{"formula": "Ba6PtAu2", "sg": "#14", "xc": "r2SCAN meta-GGA", "mean Bader charge (Ba) [e]": 0.88, "mean Bader charge (Pt) [e]": -1.87, "mean Bader charge (Au) [e]": -1.70}